Calculated properties

SevenNet-l3i5 (machine-learned potential) predicts that orthorhombic Y3AsS2 (space group Immm) has a unit-cell volume (12 atoms) of 268.9 Å³.
r2SCAN+rVV10 gives triclinic BaGa2SiTe6 (space group P1) a conventional cell volume (10 atoms) of 332.3 Å³.